CrRuSbO7 (space group P-1) | r2SCAN+U+rVV10 | volume of the unit cell: 452.0 Å³ | number of formula units Z: 4 | volume per atom: 11.30 Å³
AgLa₂O₄ (space group #139) | r2SCAN meta-GGA | unit cell volume: 213.5 Å³ | number of atoms in the cell: 14 | volume per atom: 15.25 Å³
NaIr2B2 (space group I4/mmm) | r2SCAN meta-GGA | unit cell volume (10 atoms): 156.3 Å³ | volume per atom: 15.63 Å³
Mg₂Zn (space group #140) | DFT (PBEsol) | unit cell volume: 231.9 Å³ | number of atoms in the cell: 12